Simulation summary

With r2SCAN, we obtain for Nb2V4Ga3N3 in C2/c an electrons per atom (filled shells, Nb 4d) of 3.9, a band centre from the Fermi level (filled shells, Nb 4d) of -3.21 eV, an electrons per atom (filled shells, V 3d) of 3.8, a band centre from the Fermi level (filled shells, V 3d) of -2.58 eV, an electrons per atom (filled shells, Ga 4s) of 1.0 and a band centre from the Fermi level (filled shells, Ga 4s) of -7.52 eV.
With a dielectric-dependent hybrid with spin–orbit coupling, we obtain for the β-Al0.5In0.25Ga1.25O3/β-Ga2O3 heterojunction on β-Ga2O3(001) an electron barrier from the first layer into the second of -0.185 eV, a computed first layer's gap of 5.159 eV and a computed second layer's gap of 5.041 eV.
Calculations on C9H9N3O5 in P-1 with r²SCAN+rVV10 yield an electron mass (along a) of 1.4 m_e and an electron mass (at 10° from c) of 18 m_e.
Calculations on Cs3RbMo2O8 in P-3m1 with HSE06 yield a computed band gap of 6.10 eV.
With r²SCAN+rVV10 with HSE06 band edges, we obtain for Immm K2PtS2(011) on F-43m InP(110) a valence offset (film less substrate) of 0.666 eV and a conduction offset (film less substrate) of 1.69 eV.
Calculations on MgMn2AsO4 in C2/c with r²SCAN+U yield a volume of 11.6 Å³ per atom.
With rev-vdW-DF2, we obtain for 3R-WS2 a magnetic moment of 0.00 μB per atom.
Calculations on TiAl in R-3m with r2SCAN yield a lattice constant a of 2.915 Å, a lattice constant c of 27.45 Å, a density of 3.692 g/cm³, a mean distance to the nearest neighbour of 2.822 Å and a shortest distance between two atoms of 2.800 Å. In the lab, TiAl (γ, P4/mmm) shows a density of 3.83 g/cm³.
With r2SCAN, we obtain for Sc3Pd12Sb in P4/mmm a mean Bader charge (Sc) of 1.67 e, a mean Bader charge (Pd) of -0.47 e and a mean Bader charge (Sb) of 0.68 e.
Calculations on SrZnP in C2/m with LDA yield a volume of 22.1 Å³ per atom.
Calculations on Ba2AuGe3 in Fmmm with r2SCAN yield a wavelength (dip in reflectance) of 420 nm and a reflectance (dip in reflectance) of 39 %.
With r2SCAN, we obtain for fluorite-type GdH2 a magnetic moment of 0.00 μB per atom.
Calculations on MgPd2Pt in P4/mmm with r2SCAN yield a nearest neighbours (Mg–Pd) of 2.77 Å and a nearest neighbours (Pd–Pt) of 2.77 Å.
With r²SCAN+rVV10, we obtain for SrYAgTe2Se in Cmcm an elastic constant (C11) of 86.8 GPa, an elastic constant (C12) of 31.5 GPa, an elastic constant (C13) of 27.2 GPa, an elastic constant (C22) of 74.9 GPa, an elastic constant (C23) of 29.3 GPa and an elastic constant (C33) of 87.8 GPa.
Calculations on NiNpSn2O8 in Cmmm with HSE06 yield a computed least direct gap of 3.15 eV.
With r²SCAN+rVV10, we obtain for Cs2LiInCl6 in R-3m a vibrational free energy (50 K) of 24 meV/atom, a vibrational free energy (100 K) of 18 meV/atom, a vibrational free energy (200 K) of -7 meV/atom, a vibrational free energy (298 K) of -44 meV/atom, a vibrational free energy (600 K) of -199 meV/atom and a vibrational free energy (1000 K) of -465 meV/atom.